Simulation summary

rock-salt yttrium phosphide (YP) [Fm-3m, no. 225] by PET-OMAD-S (machine-learned potential) -> mean linear thermal expansion coefficient at 300 K 10.58 10⁻⁶/K, mean Grüneisen parameter at 300 K 1.698, heat capacity at constant pressure at 300 K 46.44 J/(mol K), entropy at 298.15 K 56.38 J/(mol K)
Y2Pt2Sn [Cmmm, no. 65] by r2SCAN -> energy above hull 72 meV/atom, cohesive energy 5.75 eV/atom, states at Fermi level 0.50 per eV per atom, unenhanced Sommerfeld coefficient 5.85 mJ/(mol K²), density 10.13 g/cm³, formation energy with spin-orbit coupling -1.155 eV/atom
Sr2YPd4Sb3 [P-4m2] by r2SCAN -> energy above hull 92 meV/atom, cohesive energy 4.10 eV/atom, states at Fermi level 0.57 per eV per atom, unenhanced Sommerfeld coefficient 13.4 mJ/(mol K²), density 7.32 g/cm³, formation energy with spin-orbit coupling -0.921 eV/atom
Sn5Se4 [P21/c] by r2SCAN+rVV10 -> vibrational entropy (50 K) 88.2 J/(mol K), vibrational entropy (100 K) 192.6 J/(mol K), vibrational entropy (200 K) 330.3 J/(mol K), vibrational entropy (298 K) 415.8 J/(mol K), vibrational entropy (600 K) 570.6 J/(mol K), vibrational entropy (1000 K) 684.9 J/(mol K)